In(SeO<sub>3</sub>)(OH) in P-1, triclinic, Cl atom occupying an O lattice site, site 2i at 0.35 0.88 0.31 by r²SCAN with HSE06 band edges => number of unpaired electrons per defect of charge +1 0.00, number of unpaired electrons per defect of charge 0 1, number of unpaired electrons per defect of charge -1 0.00
AgNa$_{3}$O$_{2}$ in Ibam, #72, native Ag interstitial by r²SCAN with HSE06 band edges (remark: further charges may be stable) => number of unpaired electrons per defect of charge +1 0.00, number of unpaired electrons per defect of charge 0 1
Bi$_{6}$ZnO$_{15}$P$_{2}$ in C2, #5, antisite Zn on the Bi sublattice, Wyckoff position 4c at (0.03, 0.54, 0.74) by r²SCAN with HSE06 band edges => number of unpaired electrons per defect of charge +2 1, number of unpaired electrons per defect of charge +1 0.00, number of unpaired electrons per defect of charge -1 0.00
tetragonal SrZrO3 in I4/mcm, O vacancy, site 4a at 0 0 0.25 by r²SCAN with HSE06 band edges (remark: further charges may be stable; The perfect crystal gains by a distortion that a defect or a carrier set off in another calculation, so it is probably unstable at 0 K, and these numbers are for the undistorted form) => number of unpaired electrons per defect of charge +2 0.00, number of unpaired electrons per defect of charge +1 1, number of unpaired electrons per defect of charge 0 0.00
Mg$_{5}$Rb$_{2}$As$_{4}$ in Cmcm, #63, Al on the Mg site, 8g (0.14, 0.37, 0.25) by r²SCAN+rVV10 with HSE06 band edges (remark: further charges may be stable) => number of unpaired electrons per defect of charge +1 0.00, number of unpaired electrons per defect of charge 0 1
ZnMg$_{4}$O$_{5}$ in C2/m, #12, Li on the Zn site by r²SCAN with HSE06 band edges (remark: further charges may be stable) => number of unpaired electrons per defect of charge 0 1, number of unpaired electrons per defect of charge -1 0.00
Zn$_{3}$MgSe$_{4}$ in P-43m, #215, antisite Zn on the Se sublattice by r²SCAN with HSE06 band edges => number of unpaired electrons per defect of charge +2 0.00, number of unpaired electrons per defect of charge +1 1, number of unpaired electrons per defect of charge 0 0.00, number of unpaired electrons per defect of charge -1 1
cubic TiSrO$_{3}$, Cu on the Sr site by r²SCAN with HSE06 band edges (remark: The perfect crystal gains by a distortion that a defect or a carrier set off in another calculation, so it is probably unstable at 0 K, and these numbers are for the undistorted form) => number of unpaired electrons per defect of charge +1 0.00, number of unpaired electrons per defect of charge 0 1, number of unpaired electrons per defect of charge -1 0.00
Ga$_{2}$MgSiAs$_{4}$ in I-42m, #121, Mg-site vacancy by r²SCAN with HSE06 band edges => number of unpaired electrons per defect of charge -1 1, number of unpaired electrons per defect of charge -2 0.00
CdMgTe$_{2}$ in P3m1, #156, In on the Cd site by r²SCAN+rVV10 with HSE06 band edges => number of unpaired electrons per defect of charge +1 0.00, number of unpaired electrons per defect of charge 0 1, number of unpaired electrons per defect of charge -1 0.00
β-Al$_{2}$Ca$_{3}$N$_{4}$, La on the Ca site, Wyckoff position 8f (0.12, 0.36, 0.55) by r²SCAN with HSE06 band edges (remark: further charges may be stable) => number of unpaired electrons per defect of charge +1 0.00, number of unpaired electrons per defect of charge 0 1
V$_{2}$Mg$_{3}$O$_{8}$ in R-3m, #166, F on the O site, 18h site at (0.15, 0.85, 0.58) by r²SCAN with HSE06 band edges => number of unpaired electrons per defect of charge +1 0.00, number of unpaired electrons per defect of charge 0 1
double perovskite TaNdSr$_{2}$O$_{6}$, Ta-site vacancy by r²SCAN with HSE06 band edges => number of unpaired electrons per defect of charge -5 0.00
W$_{3}$Te$_{2}$Se$_{4}$ in P-6m2, #187, Cr on the W site, position 1a, x/a = 0, y/b = 0, z/c = 0 by r²SCAN+rVV10 with HSE06 band edges (remark: further charges may be stable) => number of unpaired electrons per defect of charge +1 1, number of unpaired electrons per defect of charge 0 0.00, number of unpaired electrons per defect of charge -1 1
Cd$_{4}$MgTe$_{5}$ in I-4m2, #119, In on the Cd site, atomic position 4e: 0, 0, 0.2 by r²SCAN+rVV10 with HSE06 band edges (remark: further charges may be stable) => number of unpaired electrons per defect of charge +1 0.00, number of unpaired electrons per defect of charge 0 1
CuMg2GaSe4 in I-42m, N on Se's site by r²SCAN with HSE06 band edges (remark: further charges may be stable) => number of unpaired electrons per defect of charge 0 1, number of unpaired electrons per defect of charge -1 0.00